Ga₄P₃Sb (R3m) | r2SCAN meta-GGA | lowest optical phonon at the zone centre (negative if imaginary) 48.32 cm⁻¹ | mean lattice thermal conductivity at 300 K 25.11 W/(m K) | lattice thermal conductivity across the c axis at 300 K 29.82 W/(m K) | mean lattice thermal conductivity at 300 K with a single isotope of each element 26.05 W/(m K)
SrZrSeO₆ (P312), on the lattice of SrZrTeO6 | r2SCAN meta-GGA | lowest optical phonon at the zone centre (negative if imaginary) 98.10 cm⁻¹ | mean electronic relative permittivity 3.603 | long-wavelength refractive index (mean over directions) 1.898 | birefringence (extraordinary less ordinary index) -0.299
palladium diantimonide (Pnnm), +1.2% uniaxial strain along [010] | HSE06 hybrid DFT | lowest optical phonon at the zone centre (negative if imaginary) 70.82 cm⁻¹
IrZnGa (P6̄2m) | DFT (PBEsol) | lowest optical phonon at the zone centre (negative if imaginary) 62.79 cm⁻¹ | resistivity from phonons at 300 K (in the basal plane) 18.00 μΩ cm | resistivity from phonons at 300 K (along c) 39.10 μΩ cm | electron-phonon coupling constant λ 0.495 | electrons' mean free path at 300 K 6.268 nm
beta-tungsten monoboride (Cmcm), +1% uniaxial strain along [001], other dimensions held | PET-MAD-S 1.6 (machine-learned potential) | lowest optical phonon at the zone centre (negative if imaginary) 141.9 cm⁻¹
InGaPSb (Pmm2), +1.5% uniaxial strain along [100] | DFT (PBEsol) | lowest optical phonon at the zone centre (negative if imaginary) 29.78 cm⁻¹
TiNbMoCo (F4̄3m) | r2SCAN meta-GGA | lowest optical phonon at the zone centre (negative if imaginary) 200.3 cm⁻¹
YTi₂Mn₃ (P4/mmm) | MACE-MPA-0 (machine-learned potential) | lowest optical phonon at the zone centre (negative if imaginary) 76.43 cm⁻¹